formula & symmetry & system & theory & remark & result \\
\hline
rutile HfO2 & P42/mnm & Hf vacancy & HSE06 hybrid DFT & further charges may be stable & (1+/4-) defect level above the top of the valence band 1.36 eV; (1+/4-) defect level below the bottom of the conduction band 4.27 eV \\
Al$_{6}$C$_{3}$N$_{2}$ & R$\bar{3}$m & silicon substituting for nitrogen & HSE06 hybrid DFT & - & (0/1-) defect level above the top of the valence band 0.16 eV; (0/1-) defect level below the bottom of the conduction band 0.25 eV \\
V2O5 & C2/m & S on O's site, site 4i at 0.15 0 0.48 & DD-RSH-CAM & further charges may be stable & (4+/0) defect level above the top of the valence band 3.04 eV; (4+/0) defect level below the bottom of the conduction band 1.27 eV \\
Ge$_{3}$Sb$_{2}$O$_{9}$ & P6$_{3}$/m & chlorine substituting for oxygen, site 12i at 0.1 0.43 0.1 & HSE06 hybrid DFT & - & (1+/1-) defect level above the top of the valence band 2.44 eV; (1+/1-) defect level below the bottom of the conduction band 2.04 eV \\
TaRuAs & F$\bar{4}$3m & arsenic-site vacancy & DD-RSH-CAM & - & (2-/3-) defect level above the top of the valence band 1.04 eV; (2-/3-) defect level below the bottom of the conduction band 0.07 eV \\
Pb3ZrTi2O9 & Pmm2 & Al on Zr's site & r²SCAN with HSE06 band edges & further charges may be stable & (0/1-) defect level above the top of the valence band 0.45 eV; (0/1-) defect level below the bottom of the conduction band 2.93 eV \\
MgInAlTe$_{4}$ & I$\bar{4}$ & hydrogen interstitial & r²SCAN+rVV10 with HSE06 band edges & - & (1+/1-) defect level above the top of the valence band 1.16 eV; (1+/1-) defect level below the bottom of the conduction band 1.02 eV \\
Mg2ZnO3 & Cmc21 & Zn vacancy & r²SCAN with HSE06 band edges & - & (1-/2-) defect level above the top of the valence band 2.80 eV; (1-/2-) defect level below the bottom of the conduction band 1.50 eV \\
2H-WSe$_{2}$ & P6$_{3}$/mmc & nickel substituting for tungsten & r²SCAN+rVV10 with HSE06 band edges & further charges may be stable & (1+/0) defect level above the top of the valence band 0.19 eV; (1+/0) defect level below the bottom of the conduction band 1.31 eV; (0/1-) defect level above the top of the valence band 0.65 eV; (0/1-) defect level below the bottom of the conduction band 0.85 eV; (1-/2-) defect level above the top of the valence band 1.28 eV; (1-/2-) defect level below the bottom of the conduction band 0.22 eV \\
Sb2S3 & C2/m & S vacancy, site 4i at 0.43 0 0.15 & HSE06 hybrid DFT & further charges may be stable & (2+/2-) defect level above the top of the valence band 1.29 eV; (2+/2-) defect level below the bottom of the conduction band 0.47 eV \\
cassiterite (SnO$_{2}$) & - & oxygen divacancy (V$_{\mathrm{O}}$–V$_{\mathrm{O}}$) & PBE0 & v_O–v_O(+4) may not be converged & (4+/2+) defect level above the top of the valence band 1.54 eV \\
YPS4 & I41/acd & interstitial S & DD-RSH-CAM & - & (2+/0) defect level above the top of the valence band 1.20 eV; (2+/0) defect level below the bottom of the conduction band 2.55 eV; (0/2-) defect level above the top of the valence band 2.91 eV; (0/2-) defect level below the bottom of the conduction band 0.84 eV \\